Simulation summary

At the r2SCAN+rVV10 with HSE06 band edges level, cubic BeSe(110) deposited on cubic Gd$_2$O$_3$(110), fit 2 (remark: 4f levels left out) shows a valence band discontinuity ΔE$_v$ (positive if higher in BeSe) of 1.34 eV and a conduction band discontinuity ΔE$_c$ (positive if higher in BeSe) of -0.714 eV.
According to DFT (r2SCAN), FrKAgAuTe$_2$ (space group P-3m1, #164) ((2,2) superlattice) has a formation energy from the elements of -0.76 eV/atom.